formula; space group; theory; electric field gradient (EFG) Vzz at potassium nuclei [×10²¹ V/m²]; electric field gradient asymmetry η at the potassium nucleus; K NQCC (absolute value) [MHz]; highest K NQR frequency [MHz]; electric field gradient (EFG) Vzz at copper nuclei [×10²¹ V/m²]; electric field gradient asymmetry η at the copper nucleus
K2CuAuBr6; I4/mmm; r2SCAN+rVV10; 0.149; 0.00; 0.217; 0.108; -4.60; 0.00